Simulation summary

crystal & functional & remark & harmonic heat capacity (100 K) [J/(g K)] & harmonic heat capacity (150 K) [J/(g K)] & harmonic heat capacity (200 K) [J/(g K)] & harmonic heat capacity (250 K) [J/(g K)] & harmonic heat capacity (300 K) [J/(g K)] & harmonic heat capacity (400 K) [J/(g K)] \\
\hline
amorphous 89SiO$_{2}$–11BaO (mol%) & r²SCAN+rVV10 & a learned potential made the glass & 0.241 & 0.363 & 0.466 & 0.552 & 0.625 & 0.736 \\